Computed values

silicon pyrophosphate (SiP₂O₇) (P6₃/m, hexagonal), Al substituting for Si, growth conditions most conducive to defect formation by r²SCAN with HSE06 band edges (remark: further charges may be stable) -> formation energy with Fermi level at valence band top (charge 0) 1.61 eV, formation energy with Fermi level at valence band top (charge -1) 3.63 eV
Mn₃Al₂B₂(131) (Cmmm, orthorhombic) by r²SCAN -> work function 4.38 eV
ZrRu₂ (P6₃/mmc, hexagonal) by r²SCAN -> unscreened plasma energy of free electrons 2.96 eV, least unscreened plasma energy over polarisations 2.67 eV, lowest plasmon 10.11 eV, plasmonic quality −ε1/ε2 at 633 nm 0.24, sunlight absorbed by an opaque piece 32 %, daylight through a 10 nm film 11 %
CrMn₂Pd (Fm3̄m, cubic) by LDA (remark: doubtful) -> formation energy 0.28 eV per atom
Sc2VPt9 (P4/mmm) by r²SCAN -> bulk modulus 230 GPa
KPuO(AsO4) (C2/c) by r²SCAN+U -> nearest neighbours (As–O) 1.69 Å, nearest neighbours (Pu–O) 2.09 Å, nearest neighbours (K–O) 2.60 Å
Mn2ZnGe (P4/mmm) by r²SCAN (remark: metallic, and in good metals electrons carry most of the heat) -> bulk over shear modulus 1.46, longitudinal sound speed 5.02 km/s, transverse sound speed 3.01 km/s, mean sound speed 3.33 km/s, Debye temperature 410 K, minimum lattice thermal conductivity 1.1 W/(m K)
SrFI/WS₂ vdW heterojunction by r²SCAN+rVV10 -> binding energy 12.2 meV/Å², spacing 3.67 Å, interface dipole -0.0713 eV
Mg in contact with c-BN(110) by r²SCAN -> interface energy 3.00 J/m²
KEr₂CuS₄ (Cmcm, orthorhombic) by r²SCAN (remark: 4f levels left out) -> energy above hull 0.0 meV/atom, density 5.30 g/cm³
HfZr₆Zn₅ (Immm, orthorhombic) by r²SCAN -> field gradient Vzz (Hf) 3.32 ×10²¹ V/m², field gradient's asymmetry (Hf) 0.92, quadrupole coupling size (Hf) 271 MHz, highest NQR line (Hf) 52.8 MHz
BaScGeF (P4/nmm, tetragonal), +2% (110) biaxial strain by r²SCAN -> lowest optical phonon at the zone centre (negative if imaginary) 43.82 cm⁻¹
NaTh₂P₃ (Immm, orthorhombic) by r²SCAN+rVV10 -> electron mass (along a) 0.23 m_e, electron mass (along c) 0.32 m_e, electron mass (along b) 1.0 m_e
SrBi₂Se₄ (Cmcm, orthorhombic) by r²SCAN+rVV10 shifted to the HSE06 gap -> refractive index at long wavelengths 3.54, electronic permittivity 12.5, refractive index at 589 nm 4.68, birefringence at long wavelengths 0.291, birefringence at 589 nm 1.035, onset of direct absorption at 1 per μm 1.47 eV
ScInSe₂ (R3m, rhombohedral), vacant Se site, 3a (0, 0, 0.6), allowed μ_i giving the lowest defect ΔH_f by r²SCAN+rVV10 with HSE06 band edges (remark: further charges may be stable) -> formation energy with Fermi level in mid gap 2.68 eV
BaGa₄O₇ (P6₃/m, hexagonal) by r²SCAN -> electronic permittivity 3.53, ionic permittivity 7.23, refractive index 1.88, birefringence 0.004, reflectance below the gap 0.093, electronic polarisability 16.7 Å³ per formula unit